First-principles data

At the DFT-r2SCAN level, Zn4Er8Ba5O21 (space group I4/m, no. 87) shows a vibrational entropy at 50 K of 76 J/(mol K), a vibrational entropy at 100 K of 270 J/(mol K), a vibrational entropy at 200 K of 646 J/(mol K), a vibrational entropy at 298 K of 942 J/(mol K), a vibrational entropy at 600 K of 1547 J/(mol K) and a vibrational entropy at 1000 K of 2018 J/(mol K).
According to DFT-r2SCAN, Al4Ba (space group I4/mmm, no. 139) has an E_hull of 0.0 meV atom⁻¹, a crystal binding energy relative to isolated atoms of 3.56 eV atom⁻¹, an electronic DOS g(EF) of 0.23 per eV per atom, a bare Sommerfeld coefficient of 2.75 mJ/(mol K²) and a ρ_calc of 3.45 g/cm3. In the lab, it shows a density of 3.54 g/cm³ (X-ray density).
At the DFT-r2SCAN level, GaAuCa2 (space group Amm2, no. 38) shows an E_hull of 46 meV atom⁻¹, a crystal binding energy relative to isolated atoms of 3.26 eV atom⁻¹, an electronic DOS g(EF) of 0.84 per eV per atom, a bare Sommerfeld coefficient of 7.88 mJ/(mol K²), a ρ_calc of 5.59 g/cm3 and a SOC-corrected formation energy of -0.663 eV atom⁻¹.
At the PBEsol+DMFT level, CuRhIrBa (space group R3m, no. 160) shows an electronic heat capacity coefficient of 15.768 mJ/(mol K²).
At the DFT-r2SCAN level, Bi2Ru2Y7 (space group Imm2, no. 44) shows an E_hull of 82 meV atom⁻¹, a crystal binding energy relative to isolated atoms of 4.73 eV atom⁻¹, an electronic DOS g(EF) of 0.61 per eV per atom, a bare Sommerfeld coefficient of 15.7 mJ/(mol K²), a ρ_calc of 6.81 g/cm3 and a SOC-corrected formation energy of -0.539 eV atom⁻¹.
At the DFT-r2SCAN level, NbO-type tungsten mononitride (WN) shows a constant-volume heat capacity at 50 K of 8.0 J/(mol K), a constant-volume heat capacity at 100 K of 18.6 J/(mol K), a constant-volume heat capacity at 200 K of 30.2 J/(mol K), a constant-volume heat capacity at 298 K of 37.4 J/(mol K), a constant-volume heat capacity at 600 K of 45.8 J/(mol K) and a constant-volume heat capacity at 1000 K of 48.4 J/(mol K).
At the r2SCAN+rVV10 level, 4Hc-tantalum diselenide (TaSe2) shows a vibrational entropy at 50 K of 10.8 J/(mol K), a vibrational entropy at 100 K of 34.5 J/(mol K), a vibrational entropy at 200 K of 74.7 J/(mol K), a vibrational entropy at 298 K of 102.3 J/(mol K), a vibrational entropy at 600 K of 153.0 J/(mol K) and a vibrational entropy at 1000 K of 190.8 J/(mol K).
According to PBEsol+DMFT, In5RuLa (space group P4/mmm, no. 123) has an electronic heat capacity coefficient of 6.867 mJ/(mol K²).
At the r2SCAN, harmonic level, Al2SrSb2O7 (space group R32, no. 155) shows an ω_upper/ω_lower of the lowest phonon gap (r2SCAN, 1 if none) of 1.15, a vibrational zero-point energy at the r²SCAN level of 70.6 meV atom⁻¹ and a r2SCAN vibrational entropy at 298 K of 257 J/(mol K).
At the DFT-r2SCAN level, Ta4AuAlC2 (space group P-6m2) shows an E_hull of 86 meV atom⁻¹, a crystal binding energy relative to isolated atoms of 7.30 eV atom⁻¹, an electronic DOS g(EF) of 0.33 per eV per atom, a bare Sommerfeld coefficient of 6.24 mJ/(mol K²), a ρ_calc of 13.87 g/cm3 and a SOC-corrected formation energy of -0.551 eV atom⁻¹.
At the PBEsol+DMFT level, NiCo2 (100) (space group I4/mmm, no. 139) (thickness t = 3.7 Å) shows an electronic heat capacity coefficient of 114.30 mJ/(mol K²).
At the PBEsol+DMFT level, PdO2F5 (space group P1, no. 1) (uniaxial strain ε = +2.4% along [001]) shows an electronic heat capacity coefficient of 38.824 mJ/(mol K²).
At the DFT-r2SCAN level, Au3Si (space group Pmmn) shows an E_hull of 62 meV atom⁻¹, a crystal binding energy relative to isolated atoms of 3.69 eV atom⁻¹, an electronic DOS g(EF) of 0.26 per eV per atom, a bare Sommerfeld coefficient of 2.44 mJ/(mol K²), a ρ_calc of 14.57 g/cm3 and a SOC-corrected formation energy of 0.029 eV atom⁻¹.
At the r2SCAN+rVV10 level, Rb2ThPuSe4 (space group P2/m) shows an E_hull of 24 meV atom⁻¹, a crystal binding energy relative to isolated atoms of 4.64 eV atom⁻¹, an electronic DOS g(EF) of 0.33 per eV per atom, a bare Sommerfeld coefficient of 6.32 mJ/(mol K²), a ρ_calc of 6.24 g/cm3 and a SOC-corrected formation energy of -1.802 eV atom⁻¹.
At the DFT-r2SCAN level, Zn3Ni (space group I4/mmm, no. 139) shows an E_hull of 38 meV atom⁻¹, a crystal binding energy relative to isolated atoms of 2.43 eV atom⁻¹, an electronic DOS g(EF) of 0.34 per eV per atom, a bare Sommerfeld coefficient of 3.20 mJ/(mol K²) and a ρ_calc of 8.43 g/cm3.
At the DFT-r2SCAN level, MgCuP (space group P4/nmm) shows an absolute entropy at 298.15 K of 89.01 J/(mol K).
At the r2SCAN+rVV10 level, BiSiTe3 (space group P-31m, no. 162) shows a vibrational entropy at 50 K of 45.5 J/(mol K), a vibrational entropy at 100 K of 100.5 J/(mol K), a vibrational entropy at 200 K of 172.0 J/(mol K), a vibrational entropy at 298 K of 218.0 J/(mol K), a vibrational entropy at 600 K of 302.5 J/(mol K) and a vibrational entropy at 1000 K of 365.5 J/(mol K).
According to DFT-r2SCAN, WEuBa2O6 (space group R-3, no. 148) has an E_hull of 0.0 meV atom⁻¹, a crystal binding energy relative to isolated atoms of 6.14 eV atom⁻¹, an electronic DOS g(EF) of 0.20 per eV per atom, a bare Sommerfeld coefficient of 4.7 mJ/(mol K²), a ρ_calc of 7.54 g/cm3 and a SOC-corrected formation energy of -3.012 eV atom⁻¹.
According to DFT-r2SCAN, CsHS2O7 (space group P-1) has a constant-volume heat capacity at 50 K of 62 J/(mol K), a constant-volume heat capacity at 100 K of 94 J/(mol K), a constant-volume heat capacity at 200 K of 135 J/(mol K), a constant-volume heat capacity at 298 K of 168 J/(mol K), a constant-volume heat capacity at 600 K of 223 J/(mol K) and a constant-volume heat capacity at 1000 K of 250 J/(mol K).
According to r2SCAN, harmonic, at constant volume, Hf3GeO8 (space group I-42m, no. 121) has a r²SCAN-calculated harmonic lattice heat capacity Cv at 298 K of 220 J/(mol K).
At the DFT-r2SCAN level, Mg5Zr (space group P-1) shows an E_hull of 43 meV atom⁻¹, a crystal binding energy relative to isolated atoms of 2.34 eV atom⁻¹, an electronic DOS g(EF) of 0.60 per eV per atom, a bare Sommerfeld coefficient of 8.40 mJ/(mol K²) and a ρ_calc of 2.64 g/cm3.
At the DFT-r2SCAN level, Zr3NbCo8 (space group R3m) shows an E_hull of 58 meV atom⁻¹, a crystal binding energy relative to isolated atoms of 5.27 eV atom⁻¹, an electronic DOS g(EF) of 0.78 per eV per atom, a bare Sommerfeld coefficient of 22.1 mJ/(mol K²) and a ρ_calc of 8.46 g/cm3.
According to DFT-r2SCAN, Zn2CuMg4 (space group R-3m, no. 166) has an E_hull of 99 meV atom⁻¹, a crystal binding energy relative to isolated atoms of 1.98 eV atom⁻¹, an electronic DOS g(EF) of 0.32 per eV per atom, a bare Sommerfeld coefficient of 5.25 mJ/(mol K²) and a ρ_calc of 3.75 g/cm3.
According to PBEsol+DMFT, Co2ZrEr (space group Fm-3m, no. 225) has an electronic heat capacity coefficient of 15.368 mJ/(mol K²).